First-principles data

LDA gives AlBNAs in P-6m2 a unit cell volume of 60.49 Å³ and a number of atoms in the cell of 4. r²SCAN gives Ta6N5 in R-3m a unit cell volume (hexagonal axes) of 375.5 Å³, a number of formula units Z of 3 and a volume per atom of 11.38 Å³. r²SCAN gives Cs2PdSe2 in Immm a unit cell volume of 326.8 Å³ and a number of atoms in the cell of 10. r²SCAN gives RhIrSn4 in P4/mmm a unit cell volume of 128.4 Å³ and a number of formula units Z of 1. rev-vdW-DF2 gives InGaS2 in R3m a unit cell volume (hexagonal axes) of 287.9 Å³ and a number of formula units Z of 3. PET-MAD-S 1.6 (machine-learned potential) gives La2HfRh4Si3 in P-4m2 a unit cell volume of 183.3 Å³ and a number of formula units Z of 1. LDA predicts that Cs2PtTeO6 in P-3m1 has a unit cell volume of 179.7 Å³, a number of atoms in the cell of 10 and a volume per atom of 17.97 Å³. PBEsol gives Hg2SeTe in R3m a unit cell volume (hexagonal axes, 12 atoms) of 381.5 Å³ and a volume per atom of 31.79 Å³. revPBE+D3(BJ) gives AuBi4 in Ccce a unit cell volume (20 atoms) of 576.4 Å³ and a volume per atom of 28.82 Å³. PBE gives LaIrGe3 in I4mm a unit cell volume (10 atoms) of 203.6 Å³. HSE06 predicts that SrNiSnGe2 in I4mm has a unit cell volume (10 atoms) of 208.2 Å³. r2SCAN+U gives Rb3MnF7 in P4/mbm a unit cell volume (Z = 2) of 375.5 Å³. r2SCANh predicts that NiAs-type VTe in P63/mmc has a unit cell volume of 93.56 Å³ and a number of atoms in the cell of 4. MACE-MPA-0 (machine-learned potential) predicts that FeZn7 in Fm-3m has a unit cell volume of 448.8 Å³ and a number of atoms in the cell of 32. MACE-MPA-0 (machine-learned potential) predicts that Ti2Ir3Ga in P4/mmm has a unit cell volume (Z = 1) of 88.58 Å³. MACE-MPA-0 (machine-learned potential) gives LaAu2Ge2 in Fmmm a unit cell volume (20 atoms) of 429.0 Å³. PET-OMAD-S+D3(BJ) (machine-learned potential) predicts that zinc-blende HfC in F-43m has a unit cell volume of 122.6 Å³, a number of atoms in the cell of 8 and a volume per atom of 15.33 Å³. r2SCAN+U+rVV10 gives YCoTiI7 in P-1 a unit cell volume of 751.2 Å³, a number of formula units Z of 2 and a volume per atom of 37.56 Å³. r2SCAN+rVV10 predicts that Na4DyEr3Se8 in R-3m has a unit cell volume (hexagonal axes, Z = 3) of 1184 Å³ and a volume per atom of 24.67 Å³. HSEsol predicts that Ba3CoC4 in C2/m has a unit cell volume of 320.2 Å³ and a number of atoms in the cell of 16. r²SCAN predicts that In4GeS3 in I4/mmm has a unit cell volume of 354.1 Å³, a number of formula units Z of 2 and a volume per atom of 22.13 Å³. r2SCAN+rVV10 predicts that Na4Y3NpTe8 in R-3m has a unit cell volume (hexagonal axes, 48 atoms) of 1513 Å³ and a volume per atom of 31.52 Å³. HSE06 predicts that Cu2SnTe3 in Imm2 has a unit cell volume (12 atoms) of 348.1 Å³. r2SCAN+rVV10 predicts that Zr2CO in P4/mmm has a unit cell volume of 49.75 Å³ and a number of formula units Z of 1. PBEsol predicts that CoFeAl in I4mm has a unit cell volume (Z = 2) of 68.34 Å³ and a volume per atom of 11.39 Å³. r2SCAN+rVV10 predicts that CsBr3 in Pnma has a unit cell volume of 606.2 Å³, a number of atoms in the cell of 16 and a volume per atom of 37.89 Å³. rev-vdW-DF2 gives Mo2SSe3 in Pmn2_1 a unit cell volume (12 atoms) of 238.9 Å³. rVV10 predicts that HgSe in C2/m has a unit cell volume (Z = 4) of 210.6 Å³. PBEsol predicts that hexagonal LaCl3 has a unit cell volume (Z = 2) of 206.7 Å³ and a volume per atom of 25.84 Å³. B1WC predicts that CsCuC2 in P4_2/mmc has a unit cell volume of 220.0 Å³ and a number of formula units Z of 2. HSE06 predicts that Ga2AlNSb2 in I-4m2 has a unit cell volume (Z = 2) of 247.3 Å³. PBEsol predicts that PbIr2S6 in P-31m has a unit cell volume (Z = 1) of 180.5 Å³ and a volume per atom of 20.06 Å³.